- thortveitite-type manganese(II) diarsenate: DFT-PBEsol (remark: not the ground state) maximum spin magnetic moment on a single atom 4.252 μ_B
- KNaMnH₆ (P4₂/mmc, tetragonal): DFT-HSE06 maximum spin magnetic moment on a single atom 3.231 μ_B
- MnSe (P63/mmc), (11-20) surface, 3.8 Å film: DFT-HSE06 (remark: not the ground state) maximum spin magnetic moment on a single atom 4.353 μ_B
- Rb2NaCe3S6 (C2/m): HSE03 maximum spin magnetic moment on a single atom 0.985 μ_B, alloy formation enthalpy from the R3̄m parent compounds RbCeS₂ and NaCeS₂ 25.35 meV per atom